First-principles data

Calculations on C9H3Br2NO2S [C2/c] with r²SCAN+D3(BJ) yield a mean radius of the first coordination shell around the bromine site of 1.891 angstrom.